At the r²SCAN+D3(BJ) level, the (100) surface of Ti2Ag [I4/mmm] (7.3 Å film) shows a surface formation energy of 2.45 J m⁻².
According to PBEsol, the (103) surface of Nb4V3Mn11 [P4/mmm] has a surface formation energy of 2.96 J m⁻².
According to r2SCAN, the (401) surface of AlCrP2O2N4 [Cm] has a surface formation energy of 1.76 J m⁻².
At the LDA level, the (11-20) face of rhombohedral Ti2AlC [R3m] (9.1 Å film) (remark: doubtful: it includes the strain energy of another functional's geometry) shows a surface formation energy of 2.68 J m⁻².
According to r2SCAN, the (100) surface of Hf2Ga2Al [Fdd2] has a surface formation energy of 1.77 J m⁻².
According to r2SCAN, the (011) surface of NdNb3O9 [Pna21] has a surface formation energy of 1.15 J m⁻².
According to r2SCAN, the (12-35) face of rhombohedral Au2Cd3 [R-3m] has a surface formation energy of 0.70 J m⁻².
At the r2SCAN level, the (101) face of monoclinic Ca2TaMoO6 [P21/m] (remark: may be polar) shows a surface formation energy of 1.49 J m⁻².
At the r2SCAN level, the (100) face of orthorhombic CdHg2SeTe2 [Imm2] (6.8 Å film) shows a surface formation energy of 0.23 J m⁻².
According to HSE06, the (100) face of orthorhombic MoNiSi [Pnma] (11.9 Å film) (remark: doubtful: it includes the strain energy of another functional's geometry) has a surface formation energy of 3.07 J m⁻².
At the r2SCAN level, the (110) surface of ZrSiO4 [I41/amd] (ending in 2 O over ZrSi) shows a surface formation energy of 1.41 J m⁻².
At the r2SCAN level, the (3-1-21) face of rhombohedral molybdenum trioxide (MoO3) [R3] shows a surface formation energy of 0.48 J m⁻².
According to r²SCAN+rVV10, the (01-15) face of rhombohedral MnNb3Se8 [R3m] (remark: may be polar) has a surface formation energy of 0.50 J m⁻².
At the HSE06 level, the (100) face of tetragonal VHfTaC3 [I4mm] (4.7 Å film) (remark: doubtful: it includes the strain energy of another functional's geometry) shows a surface formation energy of 3.45 J m⁻².
At the r2SCAN level, the (21-31) face of rhombohedral Zr2VAl3 [R-3m] shows a surface formation energy of 2.03 J m⁻².
When GaP (F-43m) is measured, the surface energy is 0.94 J/m² ((110) face, fracture energy, fracture experiments). According to r2SCAN, the (21-30) surface of wurtzite GaP [P63mc] (ending in GaP over GaP) has a surface formation energy of 0.81 J m⁻².